[r2SCAN] Na3Cd3OsO8 (R-3m): energy above the ground-state hull = 44 meV/atom, cohesive energy (E_coh) = 3.88 eV per atom, DOS(E_F) = 0.32 per eV per atom, γ_bare = 11.2 mJ/(mol K²), crystallographic density D_x = 5.88 g/cm³, formation energy per atom including spin-orbit coupling = -1.393 eV per atom
[r2SCAN] tetragonal MgNiRh2 (P4/mmm): energy above the ground-state hull = 70 meV/atom, cohesive energy (E_coh) = 4.49 eV per atom, DOS(E_F) = 0.57 per eV per atom, γ_bare = 5.32 mJ/(mol K²), crystallographic density D_x = 9.00 g/cm³
[r2SCAN] trigonal Zr4In2BN (P-3m1): energy above the ground-state hull = 70 meV/atom, cohesive energy (E_coh) = 5.69 eV per atom, DOS(E_F) = 0.38 per eV per atom, γ_bare = 7.12 mJ/(mol K²), crystallographic density D_x = 6.90 g/cm³
[r2SCAN] cubic VNiRhGa (F-43m): energy above the ground-state hull = 59 meV/atom, cohesive energy (E_coh) = 4.82 eV per atom, DOS(E_F) = 1.03 per eV per atom, γ_bare = 9.72 mJ/(mol K²), crystallographic density D_x = 9.05 g/cm³
[r2SCAN] orthorhombic Ta2MoSi6 (C222): energy above the ground-state hull = 27 meV/atom, cohesive energy (E_coh) = 5.94 eV per atom, DOS(E_F) = 0.26 per eV per atom, γ_bare = 5.58 mJ/(mol K²), crystallographic density D_x = 8.23 g/cm³, formation energy per atom including spin-orbit coupling = -0.434 eV per atom
[r2SCAN] cubic PdAlSi (F-43m): energy above the ground-state hull = 120 meV/atom, cohesive energy (E_coh) = 4.62 eV per atom, DOS(E_F) = 0.32 per eV per atom, γ_bare = 2.25 mJ/(mol K²), crystallographic density D_x = 5.53 g/cm³
[r2SCAN] triclinic RbHg2ZnF8 (P-1): energy above the ground-state hull = 73 meV/atom, cohesive energy (E_coh) = 2.79 eV per atom, DOS(E_F) = 0.25 per eV per atom, γ_bare = 7.1 mJ/(mol K²), crystallographic density D_x = 6.00 g/cm³, formation energy per atom including spin-orbit coupling = -1.939 eV per atom
[r2SCAN] orthorhombic Ca2RhO4 (Pbam): energy above the ground-state hull = 16 meV/atom, cohesive energy (E_coh) = 5.27 eV per atom, DOS(E_F) = 0.20 per eV per atom, γ_bare = 3.29 mJ/(mol K²), crystallographic density D_x = 4.78 g/cm³
[r2SCAN] cubic BaNiZn3 (Pm-3m): energy above the ground-state hull = 35 meV/atom, cohesive energy (E_coh) = 2.42 eV per atom, DOS(E_F) = 0.31 per eV per atom, γ_bare = 3.60 mJ/(mol K²), crystallographic density D_x = 6.18 g/cm³
[r2SCAN] monoclinic Zr3Ru2Si4 (C2/m): energy above the ground-state hull = 76 meV/atom, cohesive energy (E_coh) = 6.25 eV per atom, DOS(E_F) = 0.43 per eV per atom, γ_bare = 9.18 mJ/(mol K²), crystallographic density D_x = 6.61 g/cm³
[r2SCAN] monoclinic La3Rh4In7 (C2/m): energy above the ground-state hull = 58 meV/atom, cohesive energy (E_coh) = 4.27 eV per atom, DOS(E_F) = 0.50 per eV per atom, γ_bare = 16.5 mJ/(mol K²), crystallographic density D_x = 8.54 g/cm³
[r2SCAN] monoclinic Ca3Rh2Ge4 (C2/m): energy above the ground-state hull = 56 meV/atom, cohesive energy (E_coh) = 4.39 eV per atom, DOS(E_F) = 0.51 per eV per atom, γ_bare = 10.80 mJ/(mol K²), crystallographic density D_x = 5.51 g/cm³